DFT results

Within r2SCAN, Ba₂ZnTeO₆ (Fm-3m) is found to have a κL along the highest-κ direction at 300 K (r2SCAN, BTE) of 4.44 W m⁻¹ K⁻¹.
Within r2SCAN+rVV10, half-Heusler TiPdSn (F-43m) is found to have a κL along the highest-κ direction at 300 K (r2SCAN, BTE) of 15.60 W m⁻¹ K⁻¹.
Within r2SCAN+rVV10, Tl2In10Sn3Te19 (C2) (temperature: 300) is found to have a κL along the highest-κ direction at 300 K (r2SCAN, BTE) of 0.29 W m⁻¹ K⁻¹, an isotropic average of the lattice thermal conductivity tensor at 300 K without isotopic disorder (phonon Boltzmann equation, r2SCAN meta-GGA) of 0.26 W m⁻¹ K⁻¹, a r2SCAN BTE 4ph share of heat-carrying phonon scattering at T = 300 K of 15.1 %, a thermal-conductivity-weighted median phonon mean free path at 300 K from r2SCAN BTE calculations of 34.0 nm, a BTE-calculated LTC along the a axis at 300 K using r2SCAN of 0.29 W m⁻¹ K⁻¹ and a lattice thermal conductivity along the b axis at 300 K (BTE, r2SCAN) of 0.24 W m⁻¹ K⁻¹.
Hf₂TiO₆ (P4₂/mnm) was studied in r2SCAN, where its κL along the highest-κ direction at 300 K (r2SCAN, BTE) equals 8.36 W m⁻¹ K⁻¹.